According to PBE+D3, PbHg4S5 (Imm2, no. 44) (-1% biaxial strain in the (100) plane) has an orientationally averaged effective hole mass (harmonic average) of 1.734 m₀.

According to GGA-PBE, HfSi2N4 (Cc, no. 9) (-1.2% uniaxial strain along [100]) (remark: doubtful) has an orientationally averaged effective hole mass (harmonic average) of 2.405 m₀.